First-principles data

At the r2SCAN meta-GGA level, Sr3(AsO4)2 (strontium arsenate) (space group R-3m, No. 166) shows a hole self-trapping energy of 1.14 eV, a depth of the self-trapped hole's level of 2.97 eV and a depth of the level of a hole self-trapped on O of 2.97 eV.